Crystal, Symmetry, Functional, Net moment per formula unit [μB]
In2AlP3, I-4m2, hybrid DFT (HSE06), 0.00